Simulation summary

When Tm(NO3)3 [P21/c] is calculated with r2SCAN+rVV10, the shear modulus μ is 16.9 GPa, the Young's modulus E is 42.6 GPa, the negative ratio of transverse to axial strain is 0.26, the mass per unit volume is 3.86 g/cm³, the B is 26.3 GPa and the universal anisotropy index (5G_V/G_R + K_V/K_R − 6) is 1.7. When LaNiPdGe2 [P4/nmm, no. 129] is calculated with DFT (r2SCAN), the shear modulus μ is 52.4 GPa, the Young's modulus E is 137 GPa, the negative ratio of transverse to axial strain is 0.31, the mass per unit volume is 8.25 g/cm³, the B is 120 GPa and the universal anisotropy index (5G_V/G_R + K_V/K_R − 6) is 0.56. When La2NiAuC [P4/mmm] is calculated with DFT (r2SCAN), the shear modulus μ is 35.8 GPa, the Young's modulus E is 95.5 GPa, the negative ratio of transverse to axial strain is 0.33, the mass per unit volume is 8.56 g/cm³, the B is 95.1 GPa and the universal anisotropy index (5G_V/G_R + K_V/K_R − 6) is 1.3. When Y4Si3 [I-43d, no. 220] is calculated with DFT (r2SCAN), the shear modulus μ is 47 GPa and the Young's modulus E is 117 GPa. We ran DFT (r2SCAN) on Ru(TeO3)2 [P21/c] and found that its shear modulus μ is 16.3 GPa, its Young's modulus E is 41.7 GPa, its negative ratio of transverse to axial strain is 0.28, its mass per unit volume is 5.13 g/cm³, its B is 28.2 GPa and its universal anisotropy index (5G_V/G_R + K_V/K_R − 6) is 6.0. We ran DFT (r2SCAN) on Sn2TeS [P2_1/m, no. 11] and found that its shear modulus μ is 16 GPa and its Young's modulus E is 40 GPa. When CuFeGaRhO5 [P3m1, no. 156] is calculated with r2SCAN+U+rVV10, the shear modulus μ is 55 GPa and the Young's modulus E is 153 GPa. When ThNiAl [P-62m, no. 189] is calculated with DFT (r2SCAN), the shear modulus μ is 49.9 GPa, the Young's modulus E is 130 GPa, the negative ratio of transverse to axial strain is 0.30, the mass per unit volume is 9.10 g/cm³, the B is 106 GPa and the universal anisotropy index (5G_V/G_R + K_V/K_R − 6) is 0.44.